Calculated properties

r²SCAN gives monoclinic YBiO4 (P2/c) an rms atomic displacement of yttrium per Cartesian direction at 298 K of 0.069 Å, an rms atomic displacement of bismuth per Cartesian direction at 298 K of 0.067 Å and an rms atomic displacement of oxygen per Cartesian direction at 298 K of 0.087 Å.
r²SCAN gives tetragonal Zr3Ni4Bi4 (I-42m) an rms atomic displacement of zirconium per Cartesian direction at 298 K of 0.068 Å, an rms atomic displacement of nickel per Cartesian direction at 298 K of 0.076 Å and an rms atomic displacement of bismuth per Cartesian direction at 298 K of 0.074 Å.
r²SCAN gives LaY7O12 (C2/c) an rms atomic displacement of lanthanum per Cartesian direction at 298 K of 0.074 Å, an rms atomic displacement of yttrium per Cartesian direction at 298 K of 0.064 Å and an rms atomic displacement of oxygen per Cartesian direction at 298 K of 0.077 Å.
r2SCAN+rVV10 predicts that YCuMnTe3 (Cmcm) has an rms atomic displacement of yttrium per Cartesian direction at 298 K of 0.115 Å, an rms atomic displacement of copper per Cartesian direction at 298 K of 0.140 Å, an rms atomic displacement of manganese per Cartesian direction at 298 K of 0.131 Å and an rms atomic displacement of tellurium per Cartesian direction at 298 K of 0.114 Å.